Computed values

Formula & Symmetry & Case & Method & Remark & Midgap formation energy [eV] \\
\hline
La$_2$ScAlO$_6$ & #14 & substitutional Mg impurity at the Al site (MgAl), at the chemical potential limit most favorable to the defect & r²SCAN with HSE06 band edges & - & -0.68 \\
MgMoO$_4$·H$_2$O & #2 & native H interstitial (H$_{i}$), at the chemical potential limit most favorable to the defect & r²SCAN with HSE06 band edges & - & 0.47 \\
CaAl2Si2-type BaCd$_2$As$_2$ & #164 & As-site vacancy (VAs), at the chemical potential limit most favorable to the defect & r²SCAN+rVV10 with HSE06 band edges & further charges may be stable & 1.42 \\
Ba$_2$CaPd$_3$O$_6$ & #69 & H in an interstitial position (H$_{i}$), at the chemical potential limit most favorable to the defect & r²SCAN with HSE06 band edges & further charges may be stable & 1.32 \\
Mg$_2$Mo$_3$O$_8$ & #186 & Mo-on-Mg antisite (MoMg), 2b site at fractional coordinates 1/3, 2/3, 0.39, optimal growth conditions for forming this defect & r²SCAN with HSE06 band edges & further charges may be stable & 0.35 \\
2H-moly disulfide & #194 & C in an interstitial position (C$_{i}$), at the chemical potential limit most favorable to the defect & r²SCAN+rVV10 with HSE06 band edges & - & 3.64 \\
LaBi$_3$Se$_6$ & #11 & substitutional Mg impurity at the La site (MgLa), at the chemical potential limit most favorable to the defect & r²SCAN+rVV10 with HSE06 band edges & - & 1.02 \\
Ag2ZnSnTe4 & I-4 & Zn vacancy, in the growth that favours it most & r²SCAN+rVV10 with HSE06 band edges & - & 0.57 \\
Cd$_5$OS$_4$ & #119 & H in an interstitial position (H$_{i}$), at the chemical potential limit most favorable to the defect & r²SCAN with HSE06 band edges & - & -0.46 \\
ordered Mg$_{0.5}$Cd$_{0.5}$Se & #160 & substitutional Al impurity at the Mg site (AlMg), at the chemical potential limit most favorable to the defect & r²SCAN+rVV10 with HSE06 band edges & - & -0.33 \\
Sr2In2O5 & C2/m & La on Sr's site, in the growth that favours it most & r²SCAN with HSE06 band edges & - & -0.73 \\
Bi$_3$(TeO$_6$)(BO$_3$) & #173 & native O interstitial (O$_{i}$), at the chemical potential limit most favorable to the defect & r²SCAN with HSE06 band edges & - & 1.96 \\
ZrRhSb & F-43m & Sn on Sb's site, in the growth that favours it most & r²SCAN with HSE06 band edges & - & -0.46 \\
ordered Ga$_{0.25}$Al$_{0.75}$N & #31 & native Al interstitial (Al$_{i}$), at the chemical potential limit most favorable to the defect & r²SCAN with HSE06 band edges & further charges may be stable & 7.27 \\
SrSnS$_3$ & #62 & substitutional Al impurity at the Sn site (AlSn), at the chemical potential limit most favorable to the defect & r²SCAN with HSE06 band edges & - & 1.02 \\
Rb$_2$Se$_2$ & #189 & H in an interstitial position (H$_{i}$), at the chemical potential limit most favorable to the defect & r²SCAN+rVV10 with HSE06 band edges & further charges may be stable & 0.90 \\